DFT results

With LDA, we obtain for Ti4MoSi3 (Cmmm) (at 8 GPa) a density of states N(E) averaged over approximately E_F ± 0.2 eV of 0.863 states/eV per atom.

With PBEsol, we obtain for L11 PtCu a density of states N(E) averaged over approximately E_F ± 0.2 eV of 0.423 states/eV per atom and a Fermi-surface average of v_F of 7.411 10⁵ m/s.

With r2SCAN, we obtain for VTi2SiC4 (P3m1) (-1.5% uniaxial strain along [11-20]) a density of states N(E) averaged over approximately E_F ± 0.2 eV of 0.319 states/eV per atom, an E_strain of 2.088 meV atom⁻¹ and a uniaxial stress σ (positive in tension) of -3.812 GPa.

Calculations on the (110) surface plane of CoNi2 (C2/c) (10.6 Å film) with HSE06 yield a density of states N(E) averaged over approximately E_F ± 0.2 eV of 0.213 states/eV per atom, a spin polarization near E_F of -12.20 % and a largest local magnetic moment (spin contribution) of 2.167 Bohr magnetons.

Calculations on PdIn2 (I4/mcm) with r2SCAN (remark: doubtful) yield a density of states N(E) averaged over approximately E_F ± 0.2 eV of 0.353 states/eV per atom.

With r²SCAN+rVV10, we obtain for the (100) surface plane of AuAsTe (C2/m) (17.7 Å film) (remark: doubtful) a density of states N(E) averaged over approximately E_F ± 0.2 eV of 0.327 states/eV per atom.

With HSE06, we obtain for Y2Zr2N3 (C2/m) a density of states N(E) averaged over approximately E_F ± 0.2 eV of 0.277 states/eV per atom.

With LAK, we obtain for TiCu2Al (F-43m) (on the lattice of TiCu2Ga) a density of states N(E) averaged over approximately E_F ± 0.2 eV of 0.539 states/eV per atom and a Fermi-surface average of v_F of 3.637 10⁵ m/s.

Calculations on a (110) film of Co3Pt2Al (about 8 Å thick ({110} on the underlying tetragonal axes), with Cu for the outermost Al) with SOGGA yield a density of states N(E) averaged over approximately E_F ± 0.2 eV of 1.406 states/eV per atom, a spin polarization near E_F of -61.64 % and a largest local magnetic moment (spin contribution) of 1.981 Bohr magnetons.

With r2SCAN, we obtain for Sc2Pd2Zn (Immm) (on the lattice of Sc2Ni2Zn) a density of states N(E) averaged over approximately E_F ± 0.2 eV of 0.573 states/eV per atom, a direction-averaged ω_p of 4.565 eV and a direction-averaged resistivity scaling figure of merit (ρ_0λ) of 11.99 10⁻¹⁶ Ω m².

Calculations on the (10-10) surface plane of Ta5Mo (P-3m1) (12.0 Å film) with LDA yield a density of states N(E) averaged over approximately E_F ± 0.2 eV of 1.245 states/eV per atom.

With r2SCAN, we obtain for Pt2CoNiAl6 (Pm) a density of states N(E) averaged over approximately E_F ± 0.2 eV of 0.301 states/eV per atom.

Calculations on La2Zn2Cu (C2/m) with r²SCAN+SOC yield a density of states N(E) averaged over approximately E_F ± 0.2 eV of 0.722 states/eV per atom.

With BLYP, we obtain for Cs4PtO4 (C2/m) (+3% biaxial strain in the (001) plane, other dimensions held) a density of states N(E) averaged over approximately E_F ± 0.2 eV of 1.424 states/eV per atom.

With PBEsol, we obtain for rhombohedral lanthanum cobalt oxide (+0.5% biaxial strain in the (0001) plane) a density of states N(E) averaged over approximately E_F ± 0.2 eV of 0.502 states/eV per atom, an E_strain of 0.458 meV atom⁻¹ and an average in-plane normal stress (+ tensile, − compressive) of 1.684 GPa.

Calculations on NbAl (P4/nmm) with PBEsol yield a density of states N(E) averaged over approximately E_F ± 0.2 eV of 0.764 states/eV per atom, a Fermi-surface average of v_F of 3.806 10⁵ m/s, a direction-averaged ω_p of 4.581 eV, an intraband plasma frequency ω_p (E ∥ ab) of 4.892 eV, a ħω_p,c of 3.883 eV and a direction-averaged resistivity scaling figure of merit (ρ_0λ) of 9.887 10⁻¹⁶ Ω m².

Calculations on AlLaAg2 (R-3m) with WC yield a density of states N(E) averaged over approximately E_F ± 0.2 eV of 0.560 states/eV per atom and a Fermi-surface average of v_F of 4.854 10⁵ m/s.

With optB88-vdW, we obtain for RuCuAl2 (Fm-3m) a density of states N(E) averaged over approximately E_F ± 0.2 eV of 0.413 states/eV per atom and a Fermi-surface average of v_F of 6.784 10⁵ m/s.

Calculations on HfNi2Cu (I4/mmm) with PBEsol yield a density of states N(E) averaged over approximately E_F ± 0.2 eV of 0.387 states/eV per atom, a Fermi-surface average of v_F of 4.721 10⁵ m/s, a G_Hill of 76.36 GPa, a VRH Young's modulus of 201.4 GPa, a c11 of 249.9 GPa and a c12 of 158.0 GPa.

With MS-PBEl, we obtain for NiPd4Al5 (P4/mmm) a density of states N(E) averaged over approximately E_F ± 0.2 eV of 0.327 states/eV per atom.

With PBEsol, we obtain for LaMnIn5 (P4/mmm) (+0.5% biaxial strain in the (100) plane) a density of states N(E) averaged over approximately E_F ± 0.2 eV of 0.629 states/eV per atom, a spin polarization near E_F of -28.97 %, a largest local magnetic moment (spin contribution) of 2.859 Bohr magnetons, an E_strain of 0.288 meV atom⁻¹ and an average in-plane normal stress (+ tensile, − compressive) of 0.655 GPa.

Calculations on TaRuCu2 (I4/mmm) with r2SCAN yield a density of states N(E) averaged over approximately E_F ± 0.2 eV of 0.389 states/eV per atom, a Fermi-surface average of v_F of 4.453 10⁵ m/s, a direction-averaged ω_p of 4.754 eV, an intraband plasma frequency ω_p (E ∥ ab) of 5.185 eV, a ħω_p,c of 3.745 eV and a direction-averaged resistivity scaling figure of merit (ρ_0λ) of 13.06 10⁻¹⁶ Ω m².

With LDA (VWN), we obtain for niobium monosulfide (NbS) (I4_1md) a density of states N(E) averaged over approximately E_F ± 0.2 eV of 0.578 states/eV per atom and a Fermi-surface average of v_F of 4.521 10⁵ m/s.

Calculations on V2S3Se (Pm) with r2SCAN yield a density of states N(E) averaged over approximately E_F ± 0.2 eV of 0.373 states/eV per atom, a spin polarization near E_F of 80.85 % and a largest local magnetic moment (spin contribution) of 1.213 Bohr magnetons.